Simulation summary

HSE06+SOC predicts that electrons in Cs2SiSe4 (space group C2/m) has a Seebeck coefficient at 900 K (doping 1e+18 per cm³) of -692 μV/K, a Seebeck coefficient at 900 K (doping 1e+19 per cm³) of -494 μV/K, a Seebeck coefficient at 900 K (doping 1e+20 per cm³) of -295 μV/K and a Seebeck coefficient at 900 K (doping 1e+21 per cm³) of -97 μV/K. r²SCAN+rVV10 predicts that Na6MoAs4 (space group #186) has a nearest neighbours (Mo–As) of 2.39 Å and a nearest neighbours (Na–As) of 2.91 Å. r²SCAN+U predicts that Y2FeSbO7 (space group #74) (at 300 K) has a median free path (heat carriers) of 18 nm, a median speed (heat carriers) of 3.7 km/s and a median lifetime (heat carriers) of 2.9 ps. r2SCAN predicts that YPtP (space group P-6m2) (remark: without LO-TO splitting) has a top optical phonon of 318 cm⁻¹. r²SCAN+rVV10 gives an AlInP2(100) [zincblende (110)]/CuInS2(110) junction (remark: not checked against measurements) a valence offset (film less substrate) of -0.26 eV and a conduction offset (film less substrate) of 1.19 eV. r2SCAN gives KH2PO4 (space group #43) a powder d of 0.35 pm/V, a largest d with pump and harmonic polarised alike of 0.57 pm/V and a Miller ratio of 0.181 pm/V. r²SCAN with HSE06 band edges gives Mg on Na's site in NaW2O5(AsO4) (space group P212121) (remark: further charges may be stable) a unpaired electrons (charge +1) of 0.00 and a unpaired electrons (charge 0) of 1. HSE06+SOC predicts that free carriers (electrons) in AgMg2InS4 (space group #121) has a Seebeck coefficient at 600 K (doping 1e+18 per cm³) of -402 μV/K, a Seebeck coefficient at 600 K (doping 1e+19 per cm³) of -212 μV/K and a Seebeck coefficient at 600 K (doping 1e+20 per cm³) of -71 μV/K. r²SCAN+D4 gives Li2WS4 (space group #121) a net moment of 0.00 μB per atom. r2SCAN predicts that Bi2In4S9 (space group #165) has a highest phonon frequency of 320 cm-1, a mean phonon frequency of 169 cm-1, a Debye temperature of the mean phonon frequency of 324 K, a widest phonon gap of 0 cm-1, a zero point energy of 31.4 meV/atom and an isochoric specific heat at 298 K of 0.300 J/(g K). r²SCAN+U gives U2(C2O4)F6·2H2O (space group #15) a field gradient Vzz (C) of 3.61 ×10²¹ V/m² and a field gradient's asymmetry (C) of 0.29. AFQMC predicts that orthorhombic SiS2 (on the r2SCAN+rVV10 structure) has a cohesive energy of 4.37 eV per atom. As measured, it has a cohesive energy of 4.21 eV per atom (heats of formation).